Within r2SCAN+rVV10, CuCl5 in P2/m is found to have a formation energy relative to the convex hull of 104 meV per atom, an atomization energy per atom of 2.18 eV atom⁻¹, a density of states at the Fermi energy of 0.56 per eV per atom, a Sommerfeld constant without mass enhancement of 7.86 mJ/(mol K²) and a mass density of 2.85 g cm⁻³.

Within r2SCAN, La2RhCu3Sb4 in P-4m2 is found to have a formation energy relative to the convex hull of 116 meV per atom, an atomization energy per atom of 4.17 eV atom⁻¹, a density of states at the Fermi energy of 0.49 per eV per atom, a Sommerfeld constant without mass enhancement of 11.5 mJ/(mol K²), a mass density of 8.03 g cm⁻³ and a ΔH_f (incl. SOC) of -0.647 eV atom⁻¹.

Within first-order quasi-harmonic phonons in HSE06 (with r2SCAN's k-mesh correction), Dy3GaS6 in Cmc2_1 is found to have a K_R (300 K, HSE06) of 66.2 GPa, a HSE06 average coefficient of linear thermal expansion between 300 and 1000 K of 11.1 10⁻⁶/K, an orientationally averaged CLTE at T = 300 K calculated with HSE06 of 10.5 10⁻⁶/K, a HSE06 Grüneisen parameter γ at 300 K of 1.29, a constant-pressure heat capacity C_p at 300 K (HSE06) of 231 J/(mol K) and a (∂P/∂T)_V at 300 K (HSE06) of 2.14 MPa/K.

Within PBEsol+DMFT, Nb2VSnSe8 in P3m1 is found to have a Sommerfeld parameter γ of 32.18 mJ/(mol K²).

Within a learned potential, harmonic, on a structure that the potential relaxed and DFT didn't, SiS2 in I-43m is found to have an upper-to-lower edge frequency ratio of the lowest phonon band gap (machine-learning potential, 1 if no gap) of 1.08, a ZPE (MLIP) of 58.6 meV per atom and a MLIP vibrational entropy S_vib at 298 K of 68.4 J/(mol K). Measurements on SiS2 (Ibam) find a standard entropy of 80.33 J/(mol K) (298 K).

La4PdIn12 in Im-3m was studied in r2SCAN, where its formation energy relative to the convex hull equals 0.0 meV per atom, its atomization energy per atom equals 3.50 eV atom⁻¹, its density of states at the Fermi energy equals 0.25 per eV per atom, its Sommerfeld constant without mass enhancement equals 9.9 mJ/(mol K²) and its mass density equals 7.67 g cm⁻³.

Within r2SCAN, Ni5Ge in C2/m is found to have a formation energy relative to the convex hull of 42 meV per atom, an atomization energy per atom of 4.65 eV atom⁻¹, a density of states at the Fermi energy of 0.90 per eV per atom, a Sommerfeld constant without mass enhancement of 12.78 mJ/(mol K²) and a mass density of 9.33 g cm⁻³.

ordered Sn0.2Si0.8 in Imma was studied in PBEsol, where its softest optical mode frequency at q = 0 (negative if unstable) equals 43.36 cm^-1, its orientation-averaged linear thermal expansion coefficient α_L(300 K) equals 0.947 10⁻⁶/K, its mode-averaged Grüneisen parameter at T = 300 K equals 0.144, its constant-pressure heat capacity (Cp) at 300 K equals 21.18 J/(mol K) and its entropy at 298.15 K equals 26.34 J/(mol K).